First-principles data

Compound, Space group, Theory, Unit cell volume (12 atoms) [Å³]
InGa5PSb5, P3m1, DFT (r2SCAN), 340.6